DFT results

Task: estimate the r2SCAN+rVV10 result for Tl₂DyBiSe₄ in P2/m, No. 10 (remark: 4f levels left out).
Answer: calculated VBM–CBM gap 0.67 eV

Task: estimate the vdW-DF2 result for Sn(As) in Cu₃AsS₂Se₂ in C2, No. 5 (1 in 4).
Answer: density of states within about 0.4 eV of the Fermi energy 0.609 states/eV per atom

Q: What does r2SCAN+SOC give for a neutral Mo vacancy (site 5 of 6) in NbMo11Al4 in Amm2 (32-atom cell)?
A: The density of states within about 0.4 eV of the Fermi energy is 0.539 states/eV per atom.

Q: What does r²SCAN give for Sr6CuRu2O12 in C2/m?
A: The C46 is 0.1 GPa.

Q: What does r2SCAN+U give for CuMnTeO₆ in Pc, No. 7 (remark: Some of its fitted couplings may be false, so none of these values can be relied on)?
A: The Weiss constant θ is 21 K.

Task: estimate the r2SCAN+SOC result for electron transport in K₂Zn(NH₂)₄ (potassium ammonozincate) in P1̄, No. 2.
Answer: thermopower at 900 K for a doping level of 1e+18 cm⁻³ -534 μV K⁻¹, thermopower at 900 K for a doping level of 1e+19 cm⁻³ -338 μV K⁻¹ and thermopower at 900 K for a doping level of 1e+20 cm⁻³ -156 μV K⁻¹

Q: What does r²SCAN give for K₂LiAlP₂ in Ibam, No. 72?
A: The mean phonon frequency ⟨ω⟩ for K atoms is 119 cm^-1, the mean phonon frequency ⟨ω⟩ for Li atoms is 316 cm^-1, the mean phonon frequency ⟨ω⟩ for Al atoms is 291 cm^-1 and the mean phonon frequency ⟨ω⟩ for P atoms is 233 cm^-1.

Task: estimate the r2SCAN+rVV10 shifted to the HSE06 gap result for TlS₃Cl in P1̄, No. 2.
Answer: threshold energy for direct absorption of 1 per micrometer 3.05 eV, calculated excess of the optical onset over the energy gap 0.15 eV, threshold energy for direct absorption of 10 per micrometer 3.66 eV, 589 nm absorption coefficient due to k-conserving transitions 0.00 per μm and limiting efficiency of a 0.5-micrometre-thick solar cell based on the direct absorption spectrum 3.8 %

Q: What does r2SCAN+U+rVV10 give for CoHfBr₆ in P3̄1c, No. 163?
A: The Weiss constant θ is -5.1 K.

Q: What does GGA-PBEsol give for C2GeSi7 in Imm2?
A: The formation energy is 0.29 eV atom⁻¹.

Q: What does GGA-PBEsol give for CrCu₅ in P4/mmm, No. 123 (on the lattice of CrNi5)?
A: The density of states within about 0.2 eV of the Fermi energy is 0.489 states/eV per atom.

Q: What does r²SCAN give for PdSn₄ in Ccce, No. 68?
A: The calculated E_gap with SO coupling is 0.00 eV.

Task: estimate the r2SCAN+rVV10 shifted to the HSE06 gap result for RbLiAgBr₃ in P2₁/m, No. 11.
Answer: zero-frequency electronic refractive index 1.80, high-frequency dielectric constant 3.24, index of refraction at 589 nm 1.84, birefringence in the long-wavelength limit 0.029, refractive-index anisotropy at 589 nm 0.032 and reciprocal dispersive power 30

Task: estimate the r²SCAN result for NbWMo2 in Immm.
Answer: ħω_p (intraband, unscreened) 7.33 eV, lowest principal unscreened plasma frequency 6.81 eV, first (lowest) plasmon energy 10.98 eV, quasi-static Q_LSPR (−ε1/ε2) at 633 nm 0.07, solar-weighted absorptance of an optically thick sample 34 % and luminous transmittance T_lum for a 10 nm thin film 15 %

Task: estimate the GGA-PBEsol result for ilmenite-type ZnGeO3 in R-3 (+3% biaxial strain in the (11-20) plane) (remark: doubtful: a label or description may not fit the structure that was computed).
Answer: strain energy 12.28 meV atom⁻¹

Q: What does LDA give for PdSi₂ in Fm3̄m, No. 225?
A: The lowest q = 0 optical phonon frequency ν_opt (minus sign if imaginary) is 251.6 cm^-1.

Q: What does MACE-MPA-0 (machine-learned potential) give for Ca₃GaO in Pm3̄m, No. 221 (+1.6% biaxial strain in the (001) plane)?
A: The lowest q = 0 optical phonon frequency ν_opt (minus sign if imaginary) is 90.19 cm^-1.

Task: estimate the r²SCAN result for Fr4Pd(PO4)2 in P-1.
Answer: closest P–O contact distance 1.52 Å, closest Pd–O contact distance 2.03 Å and closest Fr–O contact distance 3.10 Å

Q: What does r2SCAN+rVV10 give for HgZnSe2 in R3m?
A: The energy above the hull (EAH) is 43 meV atom⁻¹, the E_coh is 2.46 eV atom⁻¹, the mass density is 6.89 g/cc and the energy of formation including the spin-orbit interaction is -0.506 eV atom⁻¹.

Task: estimate the r2SCAN shifted to the HSE06 gap result for Ba₂VS₃F₂ in Pnma, No. 62.
Answer: zero-frequency electronic refractive index 2.13, high-frequency dielectric constant 4.52, index of refraction at 589 nm 2.26, birefringence in the long-wavelength limit 0.150, refractive-index anisotropy at 589 nm 0.174 and threshold energy for direct absorption of 1 per micrometer 2.30 eV

Q: What does r²SCAN give for Ca₅Y₃Se₈ in R3̄m, No. 166?
A: The mass density is 4.56 g/cc, the energy above the convex hull of competing phases is 16 meV atom⁻¹, the E_coh is 4.88 eV atom⁻¹ and the density of states at the Fermi energy is 0.34 per eV per atom.

Task: estimate the r2SCAN with HSE06 band edges result for W(V) in Ba₃V₂O₈ (barium orthovanadate) in R3̄m, No. 166 (in the growth that favours it most) (remark: further charges may be stable).
Answer: formation energy at the VBM for charge state +1 -3.47 eV and formation energy at the VBM for charge state -1 6.17 eV

Task: estimate the r²SCAN result for CaAl₂S₄ (calcium thioaluminate) in Fddd, No. 70.
Answer: high-frequency dielectric constant 4.55, ε_ionic 4.90, refraction index 2.13, birefringence δ 0.113, reflectance R (hν < Eg) 0.131 and electronic polarizability 19.8 Å³ per formula unit

Q: What does AM05 give for ordered Ba₀.₅Ca₀.₅CuP in P3̄m1, No. 164 (remark: doubtful: it includes the strain energy of another functional's geometry)?
A: The formation energy is -0.80 eV atom⁻¹.